First-principles data

r2SCAN predicts that Hf2Os4SnGe (R-3m) has a theoretical energy band gap of 0.2 eV.

r2SCAN gives Mg2 N4 Sr1 W1 (#31) a root-mean-square displacement of tungsten atoms along a at 298 K of 0.057 angstrom, an rms displacement u_rms of W along [010] at T = 298 K of 0.064 angstrom, an rms displacement of W along c at 298 K of 0.062 angstrom, a root-mean-square displacement of nitrogen atoms along a at 298 K of 0.080 angstrom, an rms displacement u_rms of N along [010] at T = 298 K of 0.088 angstrom and an rms displacement of N along c at 298 K of 0.085 angstrom.

r2SCAN gives a (110)-oriented surface of kiddcreekite Cu6SnWS8 (terminated by a half-occupied layer of Cu4S4, with Cu2SnWS4 beneath, from the bulk band edges) a CBM depth below vacuum of 4.3 eV.

PBEsol predicts that Co1 Ni2 Pt1 Si5 (#44) has a volume per atom of 13 Å3/atom.

r2SCAN predicts that C1 Ge2 La3 Y1 (#71) has an elastic constant C11 of 147 GPa, an elastic constant C12 of 24.3 GPa, an elastic constant C13 of 37.4 GPa, an elastic constant C22 of 121 GPa, an elastic constant C23 of 30.3 GPa and an elastic constant C33 of 128 GPa.

r2SCAN predicts that F6 Fr2 Ir1 Na1 (#225) has a mean Fr Bader volume of 33.8 Å³, a mean Na Bader volume of 8.9 Å³, a mean Ir Bader volume of 13.6 Å³ and a mean F Bader volume of 14.2 Å³.

r2SCAN+rVV10 with HSE06 band edges predicts that Se on Cl's site in ScOCl (Pmmn) (remark: further charges may be stable) has an emission FWHM at 300 K for electron capture in charge state 0 of 0.54 eV.

r2SCAN+rVV10 gives LaMg2Sb2 (I4/mmm) a magnetization M of 0.0 μB per atom.

r2SCAN gives La2 Rh2 Sn1 (#15) an electric field gradient (EFG) V_zz at tin nuclei of 2.91 ×10²¹ V/m² and an EFG asymmetry parameter η at the Sn site of 0.28.

Experimentally, Ba2SrUO6 (perovskite type) has a formation enthalpy of -3257.3 kJ/mol (298.15 K, solution calorimetry). HSE06 gives Ba2SrUO6 (I4/mmm) (no spin) an E_form of -3.1 eV atom⁻¹.

r2SCAN gives CuAu-ordered InGaP2 (P-4m2) a volume per atom of 23 Å3/atom.

PBEsol gives CuIn2BiSe2 (I-4m2) a lowest optical phonon frequency at Γ (imaginary shown as negative) of 17.84 cm-1.

WC gives the Sc_Y defect in Pd5 Sn1 Y1 (#123) (25% Sc) an electronic DOS in a window of about ±0.4 eV centered on the Fermi energy of 0.224 states/eV per atom.

r2SCAN gives a (001)-oriented surface of Ga5 Pt1 U1 (#123) (terminated by a half-occupied layer of Pt, with 2 Ga beneath) a site-projected magnetic moment of the outermost U atoms of 2.17 Bohr magnetons.

r2SCAN+rVV10 predicts that the tetragonal Pb2ZrTiO6(110) [perovskite (100)]/tetragonal PbTiO3(100) interface has a work per unit area to separate the interface into two free surfaces of 2.31 J m⁻², a minimum interfacial distance of 2.01 angstrom and an interfacial dipole of -0.17 eV.

r2SCAN predicts that Bi2 O21 S6 (#2) has an elastic constant C44 of 25.2 GPa, an elastic constant C55 of 17.6 GPa, an elastic constant C66 of 16.8 GPa, an elastic constant C14 of -1.2 GPa, an elastic constant C15 of -7.2 GPa and an elastic constant C16 of 2.0 GPa.